First-principles data

We ran r2SCAN on YbO (Fm-3m) and found that its volume of the conventional unit cell (Z = 4) is 108.3 Å³. We ran LDA on Rh2PdSn (I4/mmm) and found that its volume of the conventional unit cell is 118.7 Å³ and its number of atoms in the cell is 8. We ran r2SCAN on HfNiAl2 (Cmcm) and found that its volume of the conventional unit cell (16 atoms) is 245.0 Å³ and its volume per atom is 15.31 Å³. When tetragonal SnRu4Ti2Ge (P4/mmm) is calculated with PBEsol, the volume of the conventional unit cell is 114.7 Å³ and the number of formula units Z is 1.